Simulation summary

AlZn16Sc2 [R3m] by r2SCAN meta-GGA => spectral reflectance R(λ) at 450 nm 66 %, spectral reflectance R(λ) at 550 nm 60 %, spectral reflectance R(λ) at 633 nm 59 %, spectral reflectance R(λ) at 650 nm 59 %
SnIrRuMn [F-43m] by r2SCAN meta-GGA => spectral reflectance R(λ) at 450 nm 47 %, spectral reflectance R(λ) at 550 nm 45 %, spectral reflectance R(λ) at 633 nm 46 %, spectral reflectance R(λ) at 650 nm 48 %